FeSi-type RuSi [P213], +1.5% uniaxial strain along [001]; CHGNet 0.3.0 (machine-learned potential); minimum optical phonon frequency ω_min at the Γ point (imaginary modes negative) 83.20 cm⁻¹